- Sc8CP3Te3 (No. 166): r²SCAN theoretical bandgap 0.00 eV